First-principles data

We ran r2SCAN meta-GGA on SrLa2RhO6 in P21/c and found that its electron effective mass along a direction 7° from [100] is 11 mₑ, its electron effective mass along [010] is 29 mₑ and its effective electron mass at 7° to the ab-plane normal is 32 mₑ.
We ran r2SCAN + SOC on tetragonal CoNiRh in I4mm and found that its orbital moment per Co atom (M ∥ c) is 0.083 μ_B, its orbital moment per Ni atom (M ∥ c) is 0.052 μ_B, its mL(Co) with spins along the a direction is 0.074 μ_B and its mL(Ni) with spins along the a direction is 0.050 μ_B.
We ran r2SCAN+rVV10 on monoclinic AgAuTe2Se2 in P2/c and found that its Au–Se nearest-neighbor distance is 2.52 Å, its Te–Se nearest-neighbor distance is 2.60 Å and its Ag–Te nearest-neighbor distance is 2.73 Å.
We ran r2SCAN meta-GGA on rhombohedral KBOC in R3m (absolute temperature 600 K) and found that its cubic anharmonic force as a percentage of the harmonic force at classical thermal displacements is 17 and its 100 × κC/(κP + κC) is 47.
When Sb4S5 in P21 (at 3 GPa) is calculated with N12-SX, the calculated minimum vertical band gap is 1.744 eV.
We ran r2SCAN meta-GGA on Y2FeRh2Ir2B4 in Fmmm and found that its principal component of the electric field gradient at the yttrium site is -8.37 ×10²¹ V/m², its ηQ(Y) is 0.78, its principal component of the electric field gradient at the iron site is -2.54 ×10²¹ V/m², its principal component of the electric field gradient at the rhodium site is 8.99 ×10²¹ V/m² and its ηQ(Rh) is 0.57.
When YPt7Si2 in I4/mmm is calculated with r2SCAN meta-GGA, the mean atoms-in-molecules (AIM) basin volume for Y is 12.1 Å³, the mean atoms-in-molecules (AIM) basin volume for Pt is 19.2 Å³ and the mean atoms-in-molecules (AIM) basin volume for Si is 7.6 Å³.
We ran HSE06 hybrid DFT on trigonal NaAg3Li2Sb2 in P3m1 and found that its D(E) averaged from about 0.4 eV below to about 0.4 eV above EF is 0.035 states/eV per atom.